{"compound": "La₂AsTe", "space_group": "R-3m, No. 166", "method": "r2SCAN+rVV10", "shear modulus [GPa]": 36.5, "Young modulus [GPa]": 92.4, "Poisson ratio (ν)": 0.27, "mass density [g cm⁻³]": 6.33, "inverse volume compressibility [GPa]": 65.7, "universal anisotropy factor AU": 1.8}
{"compound": "K₂CeCl₈", "space_group": "C2/m, No. 12", "method": "HSE06 hybrid DFT", "calculated minimum direct band gap [eV]": 3.00, "calculated SOC-corrected band gap [eV]": 2.92}
{"compound": "CaCu2Al10", "space_group": "Fmmm", "method": "r2SCAN meta-GGA", "avg. Bader vol. (Ca) [Å^3]": 14.0, "avg. Bader vol. (Cu) [Å^3]": 18.8, "avg. Bader vol. (Al) [Å^3]": 16.3}
{"compound": "ScCo₄Ge₆", "space_group": "I-42m, No. 121", "method": "r2SCAN meta-GGA", "average Bader charge of Sc [e]": 1.63, "average Bader charge of Co [e]": -0.39, "average Bader charge of Ge [e]": -0.01}
{"compound": "C₁₁H₁₉N₃O₆", "space_group": "P-1, No. 2", "method": "r2SCAN+rVV10", "VB1–VB2 splitting [eV]": 0.02}
{"compound": "cesium strontium chloride", "space_group": "P4/mbm, No. 127", "method": "r2SCAN+rVV10", "shear modulus [GPa]": 10.4, "Young modulus [GPa]": 27.3, "Poisson ratio (ν)": 0.31, "mass density [g cm⁻³]": 3.14, "inverse volume compressibility [GPa]": 23.5, "universal anisotropy factor AU": 1.1}
{"compound": "Rb₂KOsO₄", "space_group": "I4/mmm, No. 139", "method": "HSE06 hybrid DFT", "calculated band gap [eV]": 1.77}
{"compound": "SrLaNi₄", "space_group": "F-43m, No. 216", "method": "r2SCAN meta-GGA", "resistivity ρ at 300 K [uOhm cm]": 53.9}
{"compound": "Ni₂₀Ga₃B₆", "space_group": "Fm-3m, No. 225", "method": "r2SCAN meta-GGA", "centroid of the Ni-projected phonon DOS [cm⁻¹]": 218, "centroid of the Ga-projected phonon DOS [cm⁻¹]": 160, "centroid of the B-projected phonon DOS [cm⁻¹]": 516}
{"compound": "TiNbSn", "space_group": "P63/mmc", "method": "r2SCAN meta-GGA", "CIE 1976 lightness": 78, "color coordinate a*": 0.00, "CIELAB b*": 1, "chroma in the CIE L*a*b* colour space": 1}
{"compound": "NaBiGeO₄", "space_group": "Pnma, No. 62", "method": "r2SCAN meta-GGA", "number of 6s electrons per bismuth atom in filled states": 1.8, "Bi 6s-band center vs. VBM (occupied states) [eV]": -8.15, "number of 6p electrons per bismuth atom in filled states": 1.3, "Bi 6p-band center vs. VBM (occupied states) [eV]": -3.80, "number of 4s electrons per germanium atom in filled states": 0.5, "Ge 4s-band center vs. VBM (occupied states) [eV]": -6.90}
{"compound": "RuAl2", "space_group": "Fddd", "system": "In substituting for Ru, 1 in 8", "method": "DFT (PBEsol)", "ΔE_sub [eV]": 4.79}
{"compound": "ordered Hf₀.₅Zr₁.₅Zn", "space_group": "P4mm, No. 99", "method": "BEEF-vdW", "formation energy [eV/atom]": -0.17}
{"compound": "AuClF2", "space_group": "Pnna", "method": "r2SCAN+rVV10", "average Bader charge of Au [e]": 1.24, "average Bader charge of Cl [e]": -0.13, "average Bader charge of F [e]": -0.56}
{"compound": "CaMn(SeO₄)₂", "space_group": "I-4m2, No. 119", "method": "r2SCAN+U", "number of 3d electrons per manganese atom in filled states": 5.1, "Mn 3d-band center vs. VBM (occupied states) [eV]": -1.45, "number of 4p electrons per selenium atom in filled states": 1.4, "Se 4p-band center vs. VBM (occupied states) [eV]": -5.56, "number of 2p electrons per oxygen atom in filled states": 5.0, "O 2p-band center vs. VBM (occupied states) [eV]": -2.37}
{"compound": "Fm-3m Cu(110) on P4/ncc Sr3SiO5(101), fit 2", "method": "r2SCAN+rVV10 with HSE06 band edges", "remark": "this method failed a lab check: a barrier's change between two metals on one substrate", "Schottky barrier height for electrons [eV]": 2.55, "Schottky barrier height for holes [eV]": 3.06}